Task: estimate the DFT-r2SCAN result for tetragonal Ba$_2$Pt$_4$Sn$_3$As [P$\bar{4}$m2].
Answer: E$_{hull}$ 69 meV atom⁻¹, E$_{coh}$ 4.78 eV/atom, total density of states (TDOS) at E$_F$ 0.50 per eV per atom, γ$_{bare}$ 11.9 mJ/(mol K²), mass density 10.44 g/cc and DFT+SOC formation energy -0.805 eV/atom

Q: What does r2SCAN+DMFT at 600 K with a fixed double counting give for orthorhombic Sr$_3$Ni$_2$Cu$_4$P$_6$ [Immm]?
A: The minimum of the magnetic-ion character at the VBM and at the CBM (DMFT, 0 if gapless or if the gap is set by a wide band) is 0.00 % and the electronic heat capacity coefficient by DMFT is 14.0 mJ/(mol K²).

Q: What does r2SCAN+rVV10 give for glassy Al-Sn-In-Ga-O (cation ratio Al:Sn:In:Ga = 40:30:20:10) (remark: a learned potential made the glass)?
A: The vibrational entropy (300 K) is 2.10 k_B per atom and the zero-point vibrational energy is 75.9 meV atom⁻¹.

Task: estimate the DFT-r2SCAN result for tetragonal CrIrPd$_2$ [P4/mmm].
Answer: E$_{hull}$ 152 meV atom⁻¹, E$_{coh}$ 4.74 eV/atom, total density of states (TDOS) at E$_F$ 1.08 per eV per atom, γ$_{bare}$ 10.16 mJ/(mol K²), mass density 13.18 g/cc and DFT+SOC formation energy -0.041 eV/atom